Formula; Symmetry; Theory; E_f [eV/atom]
SnTiO3; P21/m; r2SCAN+rVV10; -2.55
V2GaO6; No. 102; r2SCAN+U; -2.27
β-B3Si; -; PBEsol; -0.04
Sn2BaS5; No. 56; HSE06+D3; -1.05
SnNi2Y2; No. 71; HSE06; -0.65
Ge5Pb3C6; Cm; PET-MAD-S 1.6 (machine-learned potential); 0.70
AuBaO2; No. 12; rVV10; -1.69
NiLi5; No. 189; r2SCAN; 0.13
ordered W0.5Mo0.5Si; No. 11; PET-OMat-S (machine-learned potential); -0.21
Au2FeZr6; No. 189; r2SCAN; -0.28
PtCuWV; No. 47; HSE06; -0.05
Ga2Y4N; No. 139; vdW-DF2; -0.83